First-principles data

C₁₁H₁₁NO₆ (P1̄) was studied in r²SCAN+rVV10, where its E_above_hull equals 287 meV/atom, its energy of cohesion equals 4.94 eV per atom and its ρ_calc equals 1.59 g cm⁻³.